Simulation summary

| compound | symmetry | functional | formation energy [eV per atom] |
|---|---|---|---|
| Ba2SrIn | #123 | DFT-r2SCAN | -0.29 |
| SrCaPtZn | Amm2 | DFT-r2SCAN | -0.65 |
| NbNi2Si2 | #139 | DFT-HSE06 | -0.65 |
| Y6Ni13Al4 | #229 | DFT-r2SCAN | -0.51 |
| Ru4IrNi | P3m1 | DFT-r2SCAN | 0.05 |
| FeHf2ZrN5 | #1 | DFT-r2SCAN | -1.41 |
| Cu2IrO5 | #164 | DFT-r2SCAN | -0.48 |
| Y2ZrS5 | Cmcm | r²SCAN+rVV10 | -2.10 |